DFT results

- orthorhombic YF₃ (010)/cubic GaSb (110) stack: r2SCAN+rVV10 with HSE06 band edges VBM of the film relative to the substrate -6.25 eV, CBM of the film relative to the substrate 3.45 eV